Simulation summary

According to r2SCAN, Ba$_2$GaZn$_7$ [P$\bar{4}$m2] has an unscreened free-carrier plasma energy ħω_p of 4.39 eV, a lowest unscreened intraband plasma energy over electric-field directions of 3.39 eV, a first (lowest) plasmon energy of 10.23 eV, a plasmonic figure of merit −ε′/ε″ at 633 nm of 0.57, a solar absorptivity of the opaque material of 34 % and a luminous transmittance of a 10 nm thick film of 26 %.
At the r2SCAN level, Ca$_2$CuGe$_3$Ni$_4$ [P$\bar{4}$m2] shows an unscreened free-carrier plasma energy ħω_p of 4.70 eV, a lowest unscreened intraband plasma energy over electric-field directions of 3.81 eV, a first (lowest) plasmon energy of 14.58 eV, a plasmonic figure of merit −ε′/ε″ at 633 nm of 0.52, a solar absorptivity of the opaque material of 36 % and a luminous transmittance of a 10 nm thick film of 34 %.
According to r2SCAN, SrAu11Zn [C2/m] has an unscreened free-carrier plasma energy ħω_p of 5.51 eV, a lowest unscreened intraband plasma energy over electric-field directions of 4.90 eV, a plasmonic figure of merit −ε′/ε″ at 633 nm of 1.2, a solar absorptivity of the opaque material of 29 %, a luminous transmittance of a 10 nm thick film of 39 % and a hyperbolic bandwidth of 0.00 eV.
At the r²SCAN+rVV10 level, Y6Sb3AsS2 [C2/m] shows an unscreened free-carrier plasma energy ħω_p of 3.91 eV, a lowest unscreened intraband plasma energy over electric-field directions of 3.81 eV, a first (lowest) plasmon energy of 1.07 eV, a transparency window width above the plasmon energy of 0.00 eV, a solar absorptivity of the opaque material of 62 % and a luminous transmittance of a 10 nm thick film of 47 %.